First-principles data

When Cd2HgS2Te [P3m1] is calculated with BEEF-vdW, the unit cell volume is 182.2 Å³ and the number of formula units Z is 1.

When graphite (carbon) [P6_3/mmc] is calculated with rev-vdW-DF2, the conventional cell volume (4 atoms) is 34.92 Å³.

We ran PBEsol on CrPt5 [P4/mmm] and found that its conventional cell volume (Z = 1) is 86.35 Å³.

We ran LDA on Co4FePt [Pmm2] and found that its unit cell volume (6 atoms) is 66.51 Å³ and its volume per atom is 11.08 Å³.